Calculated properties

According to HSE06 + spin-orbit coupling, negative charge carriers (e⁻) in triclinic Ba$_2$V$_2$O$_7$ (barium divanadate) [P$\bar{1}$, triclinic] (remark: The electrons are so heavy that they may hop rather than move in bands, which the calculation assumes) has a Seebeck coefficient at 300 K (doping 1e+18 per cm³) of -731 μV/K, a Seebeck coefficient at 300 K (doping 1e+19 per cm³) of -532 μV/K, a Seebeck coefficient at 300 K (doping 1e+20 per cm³) of -334 μV/K and a Seebeck coefficient at 300 K (doping 1e+21 per cm³) of -140 μV/K.